Computed values

Ti₃WAl₂ (P4/mmm, tetragonal) by r2SCAN -> volume of the conventional unit cell (6 atoms) 96.60 Å³
TiCu (Pnma) by PBE -> volume of the conventional unit cell 116.3 Å³, number of formula units Z 4, volume per atom 14.54 Å³
SrTeO4 (Pbcn) by r²SCAN+rVV10 -> volume of the conventional unit cell (24 atoms) 365.0 Å³
La₂ScAu (P4mm, tetragonal) by SCAN (remark: doubtful: it relaxed to a cell whose proportions differ from the given one's by over 8%) -> volume of the conventional unit cell (4 atoms) 114.1 Å³
AlInGa2As4 (P-4m2) by MACE-MPA-0 (machine-learned potential) -> volume of the conventional unit cell 401.1 Å³, number of atoms in the cell 16
WCo₈ (I4/mmm, tetragonal) by HSE06 -> volume of the conventional unit cell (18 atoms) 220.4 Å³
BeHg₂ZnTe₄ (R3m, rhombohedral) by r2SCAN -> volume of the conventional unit cell (hexagonal axes) 730.0 Å³, number of formula units Z 3, volume per atom 30.42 Å³
Bi3GaO (Pm-3m) by MACE-MPA-0 (machine-learned potential) -> volume of the conventional unit cell 128.6 Å³, number of atoms in the cell 5, volume per atom 25.73 Å³
Lu₃ScS₃O₄ (Amm2, orthorhombic) by r2SCAN -> volume of the conventional unit cell 339.5 Å³, number of formula units Z 2, volume per atom 15.43 Å³
Mg2CdZn5O8 (Pm) by AM05 -> volume of the conventional unit cell 198.4 Å³, number of formula units Z 1
MgGeO₂ (Amm2, orthorhombic) by MACE-MPA-0 (machine-learned potential) -> volume of the conventional unit cell (24 atoms) 309.7 Å³
Na₂PO₈F (P3, trigonal) by SevenNet-0 (machine-learned potential) (remark: doubtful) -> volume of the conventional unit cell 226.8 Å³, number of atoms in the cell 12
Sr₂Pt₄AgSb₃ (P4̄m2, tetragonal) by r2SCAN -> volume of the conventional unit cell 227.7 Å³, number of formula units Z 1
Sr₂CdCr₂O₇ (C2/c, monoclinic) by PBE+U -> volume of the conventional unit cell 784.8 Å³, number of formula units Z 4
PCl4 (Cm) by r²SCAN+D4 -> volume of the conventional unit cell 587.6 Å³, number of atoms in the cell 20
BiPtO₄ (P2, monoclinic) by r²SCAN+rVV10 -> volume of the conventional unit cell (Z = 11) 821.7 Å³